crystal & space group & experiment & theory & formation enthalpy [eV per atom] \\
\hline
TiW3 & Fm-3m & - & r²SCAN & -0.04 \\
Ti3VMo4Pd4 & P-1 & - & GGA-PBEsol & -0.37 \\
LiCu3Ge2O6 & #12 & - & r²SCAN & -1.43 \\
ZrS2 & #166 & ZrS2 (P-3m1): formation enthalpy = -135.3 kcal/mol (298 K) & SCAN+rVV10 & -1.84 \\